According to r2SCAN+rVV10, a wurtzite-stannite Li2CdGeS4(010) slab has a surface ionization potential of 6.3 eV.
According to DFT-r2SCAN, ScMg3Pt12 [P4/mmm] has a compression modulus of 209 GPa.
According to DFT-r2SCAN, LuZrSb [I4/mmm] has a ⟨ε2^inter⟩ (800–2500 nm) of 26.
At the r2SCAN+rVV10 level, Ra2US6 [P42/nmc] shows an energy above hull (E_hull) of 0.0 meV/atom, a cohesive energy per atom of 4.82 eV/atom, a density of 6.00 g/cc and a ΔEf with SOC of -1.728 eV/atom.
In the lab, CaVO3 (Pm-3m) shows a = 3.76 Å (cubic perovskite). In the lab, CaVO3 (perovskite type, Pnma) shows a density of 4.291 g/cm³ (X-ray cell volume). At the DFT-PBEsol level, cubic CaVO3 [Pm-3m] shows a density of 4.314 g/cc, a mean nearest-neighbour (NN) spacing of 2.040 Å, a cell length a of 3.768 Å and a mean distance between the calcium site and the 12 closest atoms of 2.665 Å.
At the DFT-r2SCAN level, V6Mo2Mn [C2/m] shows a N(EF) of 0.89 per eV per atom.
According to DFT (LDA), AgHg2AlS4 [I-42m] (remark: doubtful) has a directional harmonic mean hole mass ⟨1/mh*⟩⁻¹ of 1.042 m0.
According to r2SCAN+U, CuCoF5 [Immm] has an energy above hull (E_hull) of 88 meV/atom and a density of 4.02 g/cc.
At the DFT-HSE06 level, Ba2Cu4Te4O11Cl4 [P-1] shows a computed Eg of 2.5 eV.
According to DFT-r2SCAN, HfPdGa2 [Cmcm] has an absorption cross section per unit volume of a small sphere in water from 400 to 700 nm of 13 μm²/μm³ and an absorption cross section per unit volume of a small sphere in water from 700 to 1350 nm of 4.5 μm²/μm³.
At the DFT-r2SCAN level, Sc4Ru2PdZn [R-3m] shows an unscreened Drude ħω_p of 4.39 eV, a lowest plasmon energy of 12.91 eV, a −ε1/ε2 at 633 nm of 0.17, a solar absorptivity of the opaque material of 41 %, a visible light transmittance of a 10 nm film of 34 % and a width of the hyperbolic region of 0.00 eV.
At the HSE06 with spin–orbit coupling level, hole transport in PbBrCl [Pnma] shows a maximum S²σ/τ at room temperature of 15 ×10¹⁰ W/(m K² s), a maximum S²σ/τ at 600 K of 28 ×10¹⁰ W/(m K² s) and a maximum S²σ/τ at 900 K of 30 ×10¹⁰ W/(m K² s).
According to DFT-r2SCAN, Sn7Ge [Cm] has a wavenumber of the lowest-lying optical phonon at the Brillouin zone centre (negative if imaginary) of 31.31 cm^-1.
According to DFT-r2SCAN, La2InAlO6 [P21/c] has a hole effective mass along b of 2.2 m0, a valence-band hole effective mass at an angle of 26° to the reciprocal axis a* of 2.6 m0 and a hole effective mass at 7° from [10−1] of 3.4 m0.
According to DFT-r2SCAN, Zr4TiN [C2/c] has an E_f of -0.7 eV/atom.
According to SOGGA, PtPd [P-6m2] has a mean atomic volume of 15 Å3/atom.
At the Meep, on r2SCAN+rVV10 with the gap of HSE06 level, Sr2La2O5 [Cmcm] shows a flat-lens zone efficiency η under 532 nm illumination of 23.7 %.
According to DFT-r2SCAN, YPdSn3 [I4mm] has a PDOS(EF) of yttrium 4d orbitals per eV per atom of Y of 0.39, a PDOS(EF) of palladium 4d orbitals per eV per atom of Pd of 0.12, a PDOS(EF) of tin 5s orbitals per eV per atom of Sn of 0.060 and a PDOS(EF) of tin 5p orbitals per eV per atom of Sn of 0.19.
At the r2SCAN+U level, a SrZnCr(PO4)2(01-1) slab [P-1] (terminated by 2 O over O and Cr) shows a m_loc of the uppermost Cr sites of 3.13 Bohr magnetons.
At the r2SCAN and r2SCAN+rVV10 level, SrCaMgAs2 [Cmc21] shows an electronic contribution to the dielectric constant of 7.73, an ionic dielectric constant of 7.45, an index of refraction (n) of 2.78, a Δn of 0.015, a R (below Eg) of 0.222 and an αe of 21.7 Å³ per formula unit.
At the r2SCAN+rVV10 level, non-crystalline Si0.57Ca0.22Al0.21O1.2N0.32 (remark: a learned potential made the glass; this method failed its lab check; its conductivities tend to be low) shows a κ at room temperature in the Allen-Feldman model of 0.960 W m-1 K-1 and a coefficient of thermal diffusivity at room temperature of 0.475 mm²/s.
At the DFT-r2SCAN level, MoNiPt6 [P4/mmm] shows a d ln μ/d ln V of the magnetic moment μ of 3.08 and an incompressibility K of 258 GPa.
At the DFT-r2SCAN level, MgRuPtSn [Pmmm] shows a bulk resistivity times mean free path along the axis where the product is largest of 21.4 ×10⁻¹⁶ Ω m² and a degree of spin polarization of the current of -7 %.
According to DFT-r2SCAN, Hf2Al3C4 [P63/mmc] has a N(EF) with SOC of 0.09 per eV per atom and a cohesive energy including spin-orbit coupling of 6.54 eV/atom.
At the DFT-r2SCAN level, Ni3Sn [P63/mmc] (P = 4 GPa) shows a density of electronic states g(E) within roughly 0.2 eV on either side of the Fermi level of 0.549 states/eV per atom.
At the HSE06 with spin–orbit coupling level, MoN2 [P63/mmc] shows an electrical conductivity per relaxation time σ/τ of the undoped material at 900 K of 0.0017 ×10¹⁸ per Ω m s.
At the DFT-r2SCAN level, Ta3Ni4 [I4/mmm] shows a C11 of 306 GPa, a C12 of 211 GPa, a C13 of 168 GPa, a C33 of 372 GPa, a C44 of 99.9 GPa and a C66 of 133 GPa.
According to DFT-r2SCAN, CaMg2Rh [Pnma] has a percent expansion of the a axis for 1% volume expansion of 0.30, a percent change in lattice parameter b per 1% change in volume of 0.28 and an axial strain εc (%) at a volume strain of 1% of 0.43.
At the DFT-r2SCAN level, an In4GaN5(110) slab [Cmc21] shows a specific surface energy of 1.6 J m⁻².
At the r2SCAN with spin–orbit coupling level, electron transport in AgGaAl4S8 [P-42m] shows a maximum S²σ/τ at room temperature of 10 ×10¹⁰ W/(m K² s), a maximum S²σ/τ at 600 K of 29 ×10¹⁰ W/(m K² s) and a maximum S²σ/τ at 900 K of 48 ×10¹⁰ W/(m K² s).
At the DFT-r2SCAN level, La3Cu4Zn2 [C2/m] shows a bulk resistivity times mean free path along the axis where the product is largest of 18.0 ×10⁻¹⁶ Ω m².
At the r2SCAN with the coupling to phonons level, NbPd7 [Cmmm] (spin-orbit: if heavy) shows a Sommerfeld constant from r2SCAN with any spin-orbit coupling correction included of 10.32 mJ/(mol K²).